Zn2TeS (space group Cm) | r2SCAN meta-GGA (remark: signs depend on the cell's orientation) | Pockels coefficient (r33): -1.14 pm/V | Pockels coefficient (r13): -0.99 pm/V | Pockels coefficient (r62): 0.98 pm/V | Pockels coefficient (r21): 0.97 pm/V
Zn2Cd2Te3Se (space group C2) | r2SCAN and r2SCAN+rVV10 (remark: signs depend on the cell's orientation) | Pockels coefficient (r32): -3.46 pm/V | Pockels coefficient (r43): -3.38 pm/V | Pockels coefficient (r61): 3.33 pm/V | Pockels coefficient (r12): 3.19 pm/V | Pockels coefficient (r41): -2.55 pm/V | Pockels coefficient (r52): -2.48 pm/V